According to SevenNet-l3i5 (machine-learned potential), Mg2CdZnO4 (space group R3m) has a unit cell volume (hexagonal axes) of 257.4 Å³, a number of formula units Z of 3 and a volume per atom of 10.72 Å³.
At the DFT (r2SCAN) level, MgCdHg2Se4 (space group Pmm2) shows a unit cell volume of 228.6 Å³, a number of atoms in the cell of 8 and a volume per atom of 28.57 Å³.
According to PET-OMAD-S (machine-learned potential), B2 TaMo has a unit cell volume (Z = 1) of 32.61 Å³.
According to PET-OMAD-S (machine-learned potential), Sc2YN3 (space group P-3m1) has a unit cell volume (6 atoms) of 73.00 Å³.